DFT results

Li3MoO4 in #121
functional: r2SCAN+U
unit-cell volume (64 atoms): 576.6 Å³

tungsten diarsenide in #205
functional: DFT-r2SCAN
unit-cell volume (12 atoms): 236.9 Å³
volume per atom: 19.74 Å³

MgZn2O3 in #119
functional: PBE+D3(BJ)
unit-cell volume: 144.7 Å³
number of atoms in the cell: 12

Fe5Sb4 in #44
functional: DFT-r2SCAN
unit-cell volume: 312.8 Å³
number of formula units Z: 2

LaAu2In2 in #139
functional: DFT-r2SCAN
unit-cell volume (10 atoms): 240.4 Å³

hexagonal Mn3Sn in P63/mmc
functional: r2SCAN+rVV10
unit-cell volume: 129.3 Å³
number of formula units Z: 2
volume per atom: 16.16 Å³

CdAl2GeP4 in I-42m
functional: DFT-r2SCAN
unit-cell volume (Z = 2): 342.4 Å³

barium thioaluminate in #66
functional: OFR2
unit-cell volume: 695.8 Å³
number of atoms in the cell: 28